Calculated properties

Task: estimate the DFT-r2SCAN result for NbCo2B2 (space group P21/m).
Answer: average interband dielectric loss factor ε″ over the 800–2500 nm band 39

Q: What does r²SCAN with HSE06 band edges give for the Mg_{Li} defect in MoLiRbO4 (space group Cc, no. 9) (remark: further charges may be stable)?
A: The number of unpaired electrons in the +1 charge state is 0.00 and the number of unpaired electrons in the 0 charge state is 1.

Task: estimate the r²SCAN with HSE06 band edges result for the Li_{Ca} defect in WCaBa2O6 (space group I4/m, no. 87).
Answer: emission linewidth at room temperature for electron capture by the 0 charge state 0.72 eV

Q: What does AM05 give for TaSi2C3 (space group I-4m2)?
A: The atomic volume is 11.6 Å3/atom.

Q: What does r²SCAN+U+rVV10 give for Cr2RbCs2Br7 (space group I4/mmm, no. 139)?
A: The ħω_p is 1.58 eV, the r.m.s. Fermi speed is 4.17 ×10⁵ m/s, the figure of merit ρ_0λ is 106 ×10⁻¹⁶ Ω m², the ħω_p,min is 0.18 eV, the largest principal plasma frequency is 1.93 eV and the ρλ along the most favorable axis is 71.3 ×10⁻¹⁶ Ω m².

Task: estimate the DFT-r2SCAN result for an Al2O3(1 0 0) slab (space group Pbcn, no. 60).
Answer: surface energy γ 1.59 J/m²
In experiments on Al2O3 (phase not stated), the mean surface energy is 0.905 J/m² (polycrystal).

Q: What does DFT-r2SCAN give for Ti2ZrSi (space group Cmcm, no. 63)?
A: The average Bader volume of Zr is 17.9 Å^3, the average Bader volume of Ti is 14.6 Å^3 and the average Bader volume of Si is 23.8 Å^3.

Q: What does DFT-HSE06 give for wurtz-stannite CdCu2SiS4?
A: The longest S bond length in the first coordination shell is 2.565 Å.

Q: What does DFT-HSE06 give for an Ag2CaF6(1 -1 0) slab (space group P-1, no. 2) (terminated by F over F, F and CaAg2, from the bulk band edges)?
A: The surface EA is 6.31 eV.

Q: What does DFT-r2SCAN give for AuIrLa2 (space group R-3m, no. 166)?
A: The theoretical band gap is 0.00 eV.

Q: What does DFT-r2SCAN give for Cr5Se6S2 (space group P-3m1, no. 164) (remark: metallic, and in good metals electrons carry most of the heat)?
A: The ratio of bulk modulus to shear modulus is 1.53, the speed of sound (longitudinal) is 4.54 km/s, the shear wave velocity is 2.69 km/s, the Debye velocity is 2.98 km/s, the T_D is 327 K and the lower limit of lattice thermal conductivity is 0.75 W m-1 K-1.

Task: estimate the r²SCAN+rVV10 result for Hg2GeSe4 (space group I-4) (at 300 K).
Answer: phonon frequency below which 50% of the heat is carried 19 1/cm and phonon frequency below which 90% of the heat is carried 46 1/cm